According to DFT-PBEsol, Mn<sub>3</sub>Mg<sub>3</sub>Se<sub>4</sub>Te<sub>2</sub> (P3m1) (under biaxial strain of +3% in the (0001) plane, other dimensions fixed) (remark: not the ground state) has a minimum optical phonon frequency ω<sub>min</sub> at the Γ point (imaginary modes negative) of 23.52 cm-1.
According to HSE06 + SOC, holes in AlF3 (Pm-3m) has a thermoelectric power at 900 K and a carrier density of 1e+18 cm⁻³ of 892 μV/K, a thermoelectric power at 900 K and a carrier density of 1e+19 cm⁻³ of 694 μV/K, a thermoelectric power at 900 K and a carrier density of 1e+20 cm⁻³ of 496 μV/K and a thermoelectric power at 900 K and a carrier density of 1e+21 cm⁻³ of 298 μV/K.
At the r²SCAN+rVV10 level, C<sub>4</sub>H<sub>6</sub>N<sub>7</sub>NaO<sub>2</sub> (P2<sub>1</sub>/c) shows an E<sub>hull</sub> of 222 meV atom⁻¹, a cohesive energy E<sub>c</sub> of 4.56 eV atom⁻¹ and a ρ of 1.84 g cm⁻³.
According to r²SCAN+rVV10, Sr3Rh2Sb4 (C2/m) has a hyperbolic spectral bandwidth Δ(ħω) of 0.00 eV and an average interband ε₂ between 800 and 2500 nm of 25.
According to r²SCAN+rVV10, BeCs<sub>4</sub>Sb<sub>2</sub> (R-3m) has a valence-band separation E<sub>v1</sub> − E<sub>v2</sub> of 0.12 eV.
At the r²SCAN+rVV10 level, ZrInSb (P4/nmm) shows a magnitude of e²qQ/h at the In site of 141 MHz, a highest In NQR frequency of 23.6 MHz, an electric field gradient V<sub>zz</sub> at Sb of 8.69 ×10²¹ V/m², a η<sub>Q</sub>(Sb) of 0.00, a magnitude of e²qQ/h at the Sb site of 114 MHz and a highest Sb NQR frequency of 34.2 MHz.
According to DFT (r2SCAN), RhPt3Si4 (Pm) has an electric field gradient V<sub>zz</sub> at Rh of -2.25 ×10²¹ V/m².
According to DFT (r2SCAN), Sr<sub>5</sub>As<sub>3</sub>O<sub>12</sub>F apatite has an average on-site force constant of Sr of 113 N/m, an average on-site force constant of As of 819 N/m, an average on-site force constant of O of 245 N/m and an average on-site force constant of F of 61 N/m.
According to DFT (r2SCAN), Sc2ZrZn5 (I4/mmm) has an orbital-resolved DOS at E<sub>F</sub> for Sc 3d (eV⁻¹ per Sc atom) of 1.23, an orbital-resolved DOS at E<sub>F</sub> for Zr 4d (eV⁻¹ per Zr atom) of 0.72 and an orbital-resolved DOS at E<sub>F</sub> for Zn 3d (eV⁻¹ per Zn atom) of 0.013.
At the r²SCAN+rVV10 with HSE06 band edges level, the Hg<sub>i</sub> defect in ordered Hg<sub>0.5</sub>Zn<sub>0.5</sub>Te (P-4m2) (remark: further charges may be stable) shows a 300 K emission peak width (FWHM) for capture of a VBM hole by the 0 charge state of 0.26 eV.
According to DFT (r2SCAN), Np2Se5 (P42/nmc) has a magnitude of the spin contribution to the neptunium magnetic moment in the presence of SOC of 3.26 μ_B, a magnitude of the spin contribution to the selenium magnetic moment in the presence of SOC of 0.10 μ_B and a total spin magnetic moment with spin-orbit coupling of 6.42 μB per formula unit.
According to DFT (r2SCAN), Al<sub>2</sub>SrAs<sub>2</sub> (P2/m) has a stiffness matrix element C<sub>44</sub> of 28.3 GPa, a stiffness matrix element C<sub>55</sub> of 34.8 GPa, a stiffness matrix element C<sub>66</sub> of 58.1 GPa, a stiffness matrix element C<sub>15</sub> of 0.0 GPa, a stiffness matrix element C<sub>25</sub> of 4.1 GPa and a stiffness matrix element C<sub>35</sub> of 3.0 GPa.
According to DFT (r2SCAN), CaLaGa3 (Cmcm) has a wavelength of the reflectance dip of 690 nm and a R at the reflectance dip of 45 %.
At the r²SCAN+rVV10 level, AlBa<sub>2</sub>S<sub>4</sub> (P2<sub>1</sub>/m) shows a bare Drude plasma energy of 2.94 eV, a smallest eigenvalue of the unscreened plasma frequency tensor of 0.07 eV, a lowest-energy plasmon of 2.42 eV, an interband transition threshold of 0.66 eV, a width of the transparency window above the plasmon of 1.94 eV and a percentage of solar radiation absorbed by an opaque slab of 68 %.
According to DFT (r2SCAN), the β-Zr<sub>2</sub>O<sub>9</sub>P<sub>2</sub>(100) surface (terminated by 2 O, with Zr<sub>2</sub>O<sub>5</sub>P<sub>2</sub> beneath) has a specific surface energy of 0.61 J/m2.
According to DFT (r2SCAN), Cu2MgO3 (Pmmn) has an average on-site force constant of Cu of 217 N/m, an average on-site force constant of Mg of 162 N/m and an average on-site force constant of O of 181 N/m.
At the DFT (r2SCAN) level, Hf<sub>2</sub>ScCaN<sub>4</sub> (Imma) shows a N(E<sub>F</sub>) of 0.15 per eV per atom.
At the r²SCAN+rVV10 level, the (10-14) surface of O3-NaCoO2 (R-3m) (no spin) shows a specific surface energy of 1.34 J/m2.
At the r²SCAN with HSE06 band edges level, the V<sub>Mo</sub> defect in tetragonal MoSrO<sub>4</sub> (growth conditions giving the lowest defect formation energy) shows a defect formation energy at mid-gap of 4.98 eV.
At the r²SCAN+rVV10 level, the (001) surface of Cd3BeTe4 (I-42m) (ending in half a plane of Cd over 2 Te, from the bulk band edges) shows a surface ionization potential (IP) of 5.19 eV.
At the hybrid DFT (HSE06) level, OsCuF<sub>6</sub> (P-31c) shows a calculated electronic band gap of 0.48 eV.
According to DFT-PBEsol, ordered Ba<sub>1.5</sub>Ca<sub>0.5</sub>GeO<sub>4</sub> (P-3m1) has a CBM effective mass of 0.39 m_e.
At the DFT-PBEsol level, ordered In<sub>0.75</sub>Al<sub>0.25</sub>Sb<sub>0.5</sub>As<sub>0.5</sub> (P3m1) shows a formation enthalpy of -0.13 eV atom⁻¹.
At the r²SCAN+D3(BJ)-ATM level, CaSnO3 (Cmcm) shows a low-frequency dielectric constant of 12.3. When CaSnO3 (Pnma) is measured, the static permittivity is 14 (ceramic).
According to hybrid DFT (HSE06), the (1-23) surface of Ge3Si13 (P1) (ending in Ge2Si6 over GeSi7, from the bulk band edges) has an E<sub>vac</sub> − E<sub>CBM</sub> of 4.12 eV.
At the DFT-PBEsol level, Zn<sub>3</sub>BeSe<sub>4</sub> (P-43m) shows a low-frequency dielectric constant of 9.7.
At the HSE06 + SOC level, Ga<sub>2</sub>SrTe<sub>4</sub> (I422) shows a Seebeck coefficient along a at zero doping and T = 600 K of -463 μV/K, a Seebeck coefficient along a at zero doping and T = 900 K of -316 μV/K, an intrinsic c-axis thermopower at 600 K of 25 μV/K and an intrinsic c-axis thermopower at 900 K of -48 μV/K.
At the DFT (r2SCAN) level, RuRhBaO<sub>6</sub> (P312) shows an electric field gradient V<sub>zz</sub> at Ru of 0.86 ×10²¹ V/m², a η<sub>Q</sub>(Ru) of 0.00, a magnitude of e²qQ/h at the Ru site of 9.60 MHz, a highest Ru NQR frequency of 2.88 MHz, an electric field gradient V<sub>zz</sub> at O of -5.39 ×10²¹ V/m² and a η<sub>Q</sub>(O) of 0.70.
At the DFT (r2SCAN) level, ZnRuY (Imma) shows a stiffness matrix element C<sub>11</sub> of 137 GPa, a stiffness matrix element C<sub>12</sub> of 83.8 GPa, a stiffness matrix element C<sub>13</sub> of 118 GPa, a stiffness matrix element C<sub>22</sub> of 213 GPa, a stiffness matrix element C<sub>23</sub> of 82.4 GPa and a stiffness matrix element C<sub>33</sub> of 164 GPa.
According to DFT (r2SCAN), WNbKO<sub>6</sub> (Ima2) has a hole mass along the a-axis of 1.8 m_e, an effective mass of holes in the b direction of 6.4 m_e and a m<sub>h</sub>* (∥ c) of 14 m_e.
According to DFT (r2SCAN), ordered In<sub>1.5</sub>Al<sub>0.5</sub>F<sub>3</sub> (Fm-3m) (remark: has imaginary modes; without LO-TO splitting) has a maximum zone-center phonon frequency (no LO-TO splitting) of 545 cm-1.
At the DFT (r2SCAN) level, AgBaP<sub>3</sub>O<sub>9</sub> (P2<sub>1</sub>2<sub>1</sub>2<sub>1</sub>) shows a number of electrons in occupied 4d states per Ag atom of 10, a mean energy of the filled silver 4d states measured from the valence band edge of -0.94 eV, a number of electrons in occupied 5p states per Ba atom of 6.0, a mean energy of the filled barium 5p states measured from the valence band edge of -11.18 eV, a number of electrons in occupied 3p states per P atom of 1.2 and a mean energy of the filled phosphorus 3p states measured from the valence band edge of -6.99 eV.